Simulation summary

| Compound | Space group | Theory | Result |
|---|---|---|---|
| Cu2GaSe2S | Cc | DFT (r2SCAN) | mean Bader charge (Cu) 0.50 e; mean Bader charge (Ga) 1.16 e; mean Bader charge (Se) -0.64 e; mean Bader charge (S) -0.88 e |
| SrCa2InO | P4/mmm | r2SCAN+rVV10 | unscreened plasma energy of free electrons 3.26 eV; least unscreened plasma energy over polarisations 2.00 eV; lowest plasmon 8.13 eV; sunlight absorbed by an opaque piece 61 %; daylight through a 10 nm film 42 %; width of hyperbolic range 0.59 eV |